Crystal, Space group, System, Theory, Remark, Result
CaNb3Se6, P63/mcm, -, HSE06, -, calculated band-gap energy 0.00 eV
Cs2Ni3S4, P63/mmc, Ni vacancy, r²SCAN+rVV10 with HSE06 band edges, further charges may be stable, (2+/0) level relative to the valence band maximum 0.48 eV; (2+/0) level's depth below the conduction band minimum 1.90 eV; (-/2-) level relative to the valence band maximum 1.97 eV; (-/2-) level's depth below the conduction band minimum 0.41 eV
BaPd2Si4, I4/mmm, -, r2SCAN, -, atomic volume 21.3 Å^3/atom
MgIn6Cl8, R-3, -, r²SCAN+rVV10, -, mean Bader charge on magnesium atoms 1.74 e; mean Bader charge on indium atoms 0.75 e; mean Bader charge on chlorine atoms -0.78 e
amorphous Si56N44 at 2.384 g/cm³, -, -, r²SCAN with HSE06's shift, a learned potential made the glass; this method failed a lab check: refractive index, optical constant n at 633 nm 2.691
TlScGeCl6, P312, -, r²SCAN+rVV10, -, main component Vzz of the EFG tensor at Tl -2.03 ×10²¹ V/m²; η of the EFG at Tl 0.00; main component Vzz of the EFG tensor at Sc -0.21 ×10²¹ V/m²; η of the EFG at Sc 0.00; absolute value of eQV_zz/h at the scandium nucleus 1.14 MHz; highest ν_NQR(Sc) 0.245 MHz
CsHf2As3, P-3m1, -, r²SCAN+rVV10, -, net magnetic moment μ 0.00 μB/atom
amorphous Si69Y17P14 oxide, -, -, r²SCAN with HSE06's shift, a learned potential made the glass, calculated Eg (Tauc) 6.85 eV; optical constant n at 633 nm 1.558
K3Zn2NiF9, P-3m1, -, r²SCAN+U, -, E_above_hull 2 meV atom⁻¹; crystallographic density Dx 4.03 g/cm³
Ba3(VO)2(PO4)4, P-1, "substitutional La impurity at the Ba site, site 2i at 0.42 0.79 0.41", r²SCAN with HSE06 band edges, further charges may be stable, full width at half maximum of the emission band at 300 K for hole capture at charge 0 0.65 eV
Cr(110) deposited on TaN-terminated TaN(11−21) (ε-TaN type), -, -, r²SCAN+rVV10, -, reversible work per unit area to separate the interface into two free surfaces 3.49 J/m²; work of adhesion (capped at twice the metal surface energy) 3.49 J/m²; contact angle θ 83.5 degrees; interface distance d_int 2.07 angstrom
Ti4PtZn, P4/mmm, -, LAK, -, DOS within ~0.2 eV of EF 0.593 states/eV per atom
CuGaCOCl4, P-1, p-type transport, r²SCAN + spin-orbit coupling, "The holes are so heavy that they may hop rather than move in bands, which the calculation assumes", "Seebeck coefficient (1e+18 cm⁻³ doping, 300 K) 761 uV/K; Seebeck coefficient (1e+19 cm⁻³ doping, 300 K) 563 uV/K; Seebeck coefficient (1e+20 cm⁻³ doping, 300 K) 364 uV/K; Seebeck coefficient (1e+21 cm⁻³ doping, 300 K) 162 uV/K"
YIrGe, Pnma, "(010) surface, 6.4 Å film", rev-vdW-DF2, doubtful: it includes the strain energy of another functional's geometry, γ_surf 1.71 J/m²
In6Ga3Br14, P3, -, r²SCAN+rVV10, -, number of 5s electrons per indium atom in filled states 1.9; mean energy of the filled indium 5s states measured from the valence band edge -3.02 eV; number of 5p electrons per indium atom in filled states 0.8; number of 4s electrons per gallium atom in filled states 1.1; mean energy of the filled gallium 4s states measured from the valence band edge -7.32 eV; number of 4p electrons per gallium atom in filled states 1.5
Rb2Ti4O9, C2/m, -, r2SCAN, -, bulk elastic modulus 76 GPa
CsClF2, C2/m, "substitutional Br impurity at the Cl site, 1 in 8", WC, doubtful: it includes the strain energy of another functional's geometry, ΔE_sub -0.37 eV
BaAg2TiF8, P2/m, -, HSE06, -, high-frequency dielectric constant 2.52; refraction index 1.59; double refraction 0.032; below-gap reflectance 0.052; αel 15.1 Å³ per formula unit
Rb6MnCl8, Fm-3m, -, r²SCAN+U+rVV10, -, VB effective density of states at 300 K 1.3e+21 per cm³; ΔE to next VB (same spin) 0.00 eV; depth of the opposite-spin valence-band top below the VBM 0.92 eV
CdSiN2, I-42d, -, BEEF-vdW, -, atomic volume 12.2 Å^3/atom
Pd3Au4Zn4, Immm, -, r2SCAN, -, atomic volume 15.3 Å^3/atom
Hg2BeTe3, Cmc21, H interstitial, HSE06, -, (+/-) level relative to the valence band maximum 0.79 eV; (+/-) level's depth below the conduction band minimum 0.43 eV
h-BN, P63/mmc, As interstitial, r²SCAN+rVV10 with HSE06 band edges, -, (-/3-) level relative to the valence band maximum 4.70 eV; (-/3-) level's depth below the conduction band minimum 0.82 eV
Sr2N2S, C2/c, -, r2SCAN, -, bulk elastic modulus 55 GPa